DFT results

orthorhombic ordered Mg<sub>0.5</sub>Cd<sub>0.5</sub> (Pmma)
functional: r2SCAN meta-GGA
remark: metallic, and in good metals electrons carry most of the heat
electronic thermal conductivity by Wiedemann Franz at 300 K: 110 W/(m K)
bulk over shear modulus: 1.85
longitudinal sound speed: 4.02 km/s
transverse sound speed: 2.25 km/s
mean sound speed: 2.51 km/s
Debye temperature: 271 K
minimum lattice thermal conductivity: 0.63 W/(m K)